{"formula": "trigonal Be2BiPbSi2Zr3", "sg": "P3m1", "xc": "r²SCAN", "volume of the unit cell (Z = 1) [Å³]": 171.2, "volume per atom [Å³]": 19.02}
{"formula": "Li2PbS2", "sg": "P-3m1", "xc": "r²SCAN", "volume of the unit cell [Å³]": 101.2, "number of formula units Z": 1}
{"formula": "trigonal LaOSi", "sg": "P-3m1", "xc": "r²SCAN", "cell volume V [Å³]": 120.8, "number of formula units Z": 2, "volume per atom [Å³]": 20.13}
{"formula": "orthorhombic Ag2GeTe3", "sg": "Cmc2_1", "xc": "PBEsol", "volume of the conventional unit cell [Å³]": 727.0, "number of formula units Z": 4}
{"formula": "tetragonal AgNiPb4", "sg": "P4/mmm", "xc": "HSE06", "cell volume (6 atoms) [Å³]": 155.3, "volume per atom [Å³]": 25.89}
{"formula": "hexagonal As2BeSi", "sg": "P-6m2", "xc": "optB88-vdW", "unit cell volume (4 atoms) [Å³]": 75.21, "volume per atom [Å³]": 18.80}
{"formula": "β-NaFeO2-type magnesium silicon nitride", "xc": "AM05", "volume of the conventional unit cell (Z = 4) [Å³]": 172.9}
{"formula": "cubic Rh3Ti5", "sg": "Im-3m", "xc": "PBEsol", "unit cell volume (16 atoms) [Å³]": 233.7, "volume per atom [Å³]": 14.61}
{"formula": "SnSi5N8", "sg": "F-43m", "xc": "PBEsol", "unit cell volume [Å³]": 508.3, "number of atoms in the cell": 56}
{"formula": "tetragonal Al3Ru2", "sg": "I4/mmm", "xc": "PBEsol", "cell volume (10 atoms) [Å³]": 134.6}
{"formula": "CuAgCd", "sg": "Cmcm", "xc": "PBE", "volume of the conventional unit cell [Å³]": 417.7, "number of atoms in the cell": 24}
{"formula": "tetragonal GeN2Sr", "sg": "I-42d", "xc": "HSE06", "unit cell volume [Å³]": 228.6, "number of atoms in the cell": 16}